Calculated properties

Rh2PdGe2 [P4/mbm] by DFT-r2SCAN -> cell volume per atom 14.5 A^3/atom
TiAu8Zn2 [C2/m] by DFT-r2SCAN -> ω_p 2.82 eV, rms electron group velocity at E_F 3.51 ×10⁵ m/s, electrical resistivity times electron MFP 25.4 ×10⁻¹⁶ Ω m², smallest principal plasma frequency 2.65 eV, largest principal plasma frequency 3.02 eV, electrical resistivity times electron mean free path (ρ·λ) for transport along the best axis 22.4 ×10⁻¹⁶ Ω m²
AgCd2GaO4 [I-42m] by DFT-r2SCAN -> Ga 4p PDOS per atom integrated over occupied states 0.8, DOS-weighted average of E − E_F over occupied Ga 4p states -3.95 eV, O 2p PDOS per atom integrated over occupied states 5.2, DOS-weighted average of E − E_F over occupied O 2p states -2.84 eV
Zr4TiSiSb2 [I4/mcm] by DFT-r2SCAN -> interband part of Im ε(ω) at a photon energy of 3 eV 13, interband part of Im ε(ω) at a photon energy of 5 eV 12
Fr4Mn3F10 [I4/mmm] by DFT-HSE06 -> largest unsigned sphere-projected magnetic moment among manganese sites 4.33 μB
MnSnS3 [Pnma] by r²SCAN+rVV10 -> avg. Bader charge (Mn) 1.34 e, avg. Bader charge (Sn) 1.13 e, avg. Bader charge (S) -0.82 e
Ta2B/InAlP2(001) contact by DFT-r2SCAN -> interfacial energy 1.07 J/m2
CaHgP2O7 [P-1] by DFT-r2SCAN -> average Bader volume per Ca atom 12.1 Å3, average Bader volume per Hg atom 17.6 Å3, average Bader volume per P atom 2.8 Å3, average Bader volume per O atom 14.3 Å3
MnPd4Al5 [P4/mmm] by DFT-r2SCAN -> ω_p 5.44 eV, rms electron group velocity at E_F 6.92 ×10⁵ m/s, electrical resistivity times electron MFP 12.4 ×10⁻¹⁶ Ω m², smallest principal plasma frequency 4.42 eV, largest principal plasma frequency 5.89 eV, electrical resistivity times electron mean free path (ρ·λ) for transport along the best axis 10.6 ×10⁻¹⁶ Ω m²
CaMgZnSi2 [I-4m2] by DFT-PBEsol (remark: without LO-TO splitting) -> maximum zone-center phonon frequency (no LO-TO splitting) 429 1/cm
IrGa2Al6 [P-62m], 193Ir Mössbauer spectrum by DFT-r2SCAN -> δ(Ir) relative to metallic Ir 1.01 mm/s
CdTl2SiSe4 [I-42m] by PET-OMat-S (machine-learned potential) -> softest optical mode frequency at q = 0 (negative if unstable) 11.28 1/cm